Computed values

GaScPAs [P3m1, No. 156] by PBEsol → shear modulus (Hill average) 12.40 GPa, Young's modulus (Hill average) 34.99 GPa, elastic constant C11 91.01 GPa, elastic constant C12 49.82 GPa, elastic constant C13 57.03 GPa